{"formula": "orthorhombic TcOF2", "sg": "Pnna", "xc": "r2SCAN", "nearest neighbours (Tc–O) [Å]": 1.84, "nearest neighbours (Tc–F) [Å]": 2.01}
{"formula": "LiTl", "sg": "Pm-3m", "xc": "r2SCAN", "nearest neighbours (Li–Tl) [Å]": 2.98}
{"formula": "tetragonal Cu8Al", "sg": "I4/mmm", "xc": "r2SCAN", "nearest neighbours (Cu–Cu) [Å]": 2.53, "nearest neighbours (Cu–Al) [Å]": 2.56}
{"formula": "tetragonal Y2MgSb4", "sg": "P-4m2", "xc": "r²SCAN+rVV10", "nearest neighbours (Mg–Sb) [Å]": 2.84, "nearest neighbours (Sb–Sb) [Å]": 2.97, "nearest neighbours (Y–Sb) [Å]": 3.18}
{"formula": "tetragonal Ca6ZnIn", "sg": "I4/mmm", "xc": "r2SCAN", "nearest neighbours (Ca–In) [Å]": 3.25, "nearest neighbours (Ca–Zn) [Å]": 3.25, "nearest neighbours (Ca–Ca) [Å]": 3.60}
{"formula": "triclinic Po3Br", "sg": "P-1", "xc": "r²SCAN+rVV10", "nearest neighbours (Po–Po) [Å]": 2.96, "nearest neighbours (Po–Br) [Å]": 3.21}
{"formula": "monoclinic CeTm3S6", "sg": "P2_1/m", "xc": "r2SCAN", "nearest neighbours (Tm–S) [Å]": 2.62, "nearest neighbours (Ce–S) [Å]": 2.90}
{"formula": "K2Y2US6", "sg": "C2/m", "xc": "r²SCAN+rVV10", "nearest neighbours (U–S) [Å]": 2.71, "nearest neighbours (Y–S) [Å]": 2.74, "nearest neighbours (K–S) [Å]": 3.20}
{"formula": "orthorhombic Sm2GeB2O8", "sg": "Pbcn", "xc": "r2SCAN", "nearest neighbours (B–O) [Å]": 1.44, "nearest neighbours (Ge–O) [Å]": 1.72, "nearest neighbours (Sm–O) [Å]": 2.30}
{"formula": "tetragonal Na3NpF8", "sg": "I4/mmm", "xc": "r²SCAN+U", "nearest neighbours (Np–F) [Å]": 2.18, "nearest neighbours (Na–F) [Å]": 2.39}
{"formula": "tetragonal Mn3Pd12Zn", "sg": "P4/mmm", "xc": "r2SCAN", "nearest neighbours (Pd–Pd) [Å]": 2.74, "nearest neighbours (Pd–Zn) [Å]": 2.74, "nearest neighbours (Mn–Pd) [Å]": 2.75}
{"formula": "triclinic RbTcH2Cl8", "sg": "P-1", "xc": "r²SCAN+rVV10", "nearest neighbours (H–Cl) [Å]": 1.30, "nearest neighbours (Tc–Cl) [Å]": 2.31, "nearest neighbours (Rb–Cl) [Å]": 3.27}
{"formula": "C10H16O5", "sg": "P21", "xc": "r²SCAN+rVV10", "nearest neighbours (H–O) [Å]": 0.99, "nearest neighbours (C–H) [Å]": 1.09, "nearest neighbours (C–O) [Å]": 1.21}
{"formula": "monoclinic Na3Nd2YS6", "sg": "C2/m", "xc": "r2SCAN", "nearest neighbours (Y–S) [Å]": 2.76, "nearest neighbours (Nd–S) [Å]": 2.84, "nearest neighbours (Na–S) [Å]": 2.92}
{"formula": "Co4Ga", "sg": "I4/m", "xc": "r2SCAN", "nearest neighbours (Co–Co) [Å]": 2.45, "nearest neighbours (Co–Ga) [Å]": 2.52}
{"formula": "cubic RhIrZnSi", "sg": "F-43m", "xc": "r2SCAN", "nearest neighbours (Ir–Zn) [Å]": 2.56, "nearest neighbours (Rh–Si) [Å]": 2.56, "nearest neighbours (Rh–Zn) [Å]": 2.56}
{"formula": "monoclinic lanthanum cobalt manganite (La2CoMnO6)", "sg": "C2/m", "xc": "r²SCAN+U", "nearest neighbours (Mn–O) [Å]": 1.91, "nearest neighbours (Co–O) [Å]": 2.04, "nearest neighbours (La–O) [Å]": 2.40}
{"formula": "monoclinic W5Mo11", "sg": "Pm", "xc": "r2SCAN", "nearest neighbours (Mo–Mo) [Å]": 2.73, "nearest neighbours (W–Mo) [Å]": 2.73}
{"formula": "monoclinic ZnSiP", "sg": "C2/m", "xc": "r2SCAN", "nearest neighbours (Si–P) [Å]": 2.28, "nearest neighbours (Zn–P) [Å]": 2.33}
{"formula": "Li2UTi2S6", "sg": "C2/m", "xc": "r2SCAN", "nearest neighbours (Ti–S) [Å]": 2.49, "nearest neighbours (Li–S) [Å]": 2.56, "nearest neighbours (U–S) [Å]": 2.66}
{"formula": "KFe(SO4)2·H2O", "sg": "P21/m", "xc": "r²SCAN+U", "nearest neighbours (H–O) [Å]": 0.98, "nearest neighbours (S–O) [Å]": 1.45, "nearest neighbours (Fe–O) [Å]": 1.97, "nearest neighbours (K–O) [Å]": 2.79}
{"formula": "tetragonal copper(I) fluoride (CuF)", "sg": "I4_1/amd", "xc": "r2SCAN", "nearest neighbours (Cu–F) [Å]": 1.85}
{"formula": "tetragonal Ti2CrMn5B2", "sg": "P4/mbm", "xc": "r2SCAN", "nearest neighbours (Mn–B) [Å]": 2.12, "nearest neighbours (Cr–Mn) [Å]": 2.46, "nearest neighbours (Ti–Mn) [Å]": 2.55}
{"formula": "hexagonal FeInO3", "sg": "P6_3/mmc", "xc": "r²SCAN+U", "nearest neighbours (Fe–O) [Å]": 1.93, "nearest neighbours (In–O) [Å]": 2.19}